Calculated properties

CrMn₅ (space group Cmmm, No. 65) by DFT-r2SCAN -> ΔEf 0.0 eV/atom
Tl4CdO3 (space group R-3m) by DFT-HSE06 -> calculated Eg 1.2 eV
C₂H₈Cl₂CuN₄ (space group C2/c, No. 15), (001) slab, outermost layer H (out of H₃N), subsurface a half layer of H, a half layer of C₂H₄, a half layer of H, CN, Cl, H₂N (out of H₃N) and HN, from the bulk band edges by DFT-HSE06 -> surface electron affinity χ 3.4 eV
FeGeS₂ (space group Pnma, No. 62) by r2SCAN+rVV10 -> ΔEf -0.3 eV/atom
Rb₂Ag₂ZrSe₄ (space group C222, No. 21) by r2SCAN+rVV10 shifted to the HSE06 gap -> n(0) 2.31, ε_inf 5.32, real part of the complex refractive index at 589 nm 2.47, Δn(λ → ∞) 0.029, Δn(589 nm) 0.025, reciprocal dispersive power 9.3
Li₂CrZr₂S₆ (space group C2/m, No. 12) by DFT-r2SCAN -> η of the EFG at Zr 0.34, magnitude of CQ(Zr) 5.45 MHz, highest Zr NQR frequency 1.60 MHz
CaTe3O8 (space group C2/c), temperature: 300 by Boltzmann equation in PET-MAD, on a structure that the potential relaxed and DFT didn't -> proportion of lattice thermal conductivity due to interband phonon tunnelling at 300 K (Boltzmann transport, machine-learned interatomic potential) 9.33 %, relative contribution of four-phonon processes to the scattering of heat-carrying modes at 300 K, from the Boltzmann transport equation with a machine-learned potential 4.0 %, mean free path above which phonons carry half of the heat at 300 K (Boltzmann transport, machine-learned potential) 29.3 nm, lattice thermal conductivity along the a axis at 300 K from the Boltzmann transport equation with a machine learning interatomic potential 3.84 W/m-K, κ_lat along the b axis at 300 K from the phonon Boltzmann equation with a machine-learned potential 2.68 W/m-K, c-axis phonon thermal conductivity κph at T = 300 K (Boltzmann transport equation, MLFF) 4.85 W/m-K
RuAl(110) on CaF2(111) (fluorite structure) by r2SCAN+rVV10 (remark: this method failed a lab check: a work of adhesion's change between two substrates) -> work of separation 0.450 J/m^2, work of adhesion (capped at twice the metal surface energy) 0.450 J/m^2, contact angle θ 146 °
YHBr₂ (space group R3m, No. 160) by r2SCAN+rVV10 -> hole eff. mass (ab plane) 1.6 m_0, hole effective mass along the c axis 0.92 m_0
InGaNAs (space group Pmm2, No. 25) by DFT-PBEsol -> atomic volume 19 A^3/atom
ordered Mg₀.₃₇₅Hg₀.₆₂₅S₀.₆₂₅Te₀.₃₇₅ (space group P3m1, No. 156) by DFT-PBEsol -> atomic volume 28 A^3/atom
Ca₂ZnIn₂ (space group Amm2, No. 38) by DFT-r2SCAN -> C11 44.7 GPa, C12 26.5 GPa, C13 29.7 GPa, C22 90.6 GPa, C23 32.8 GPa, C33 61.1 GPa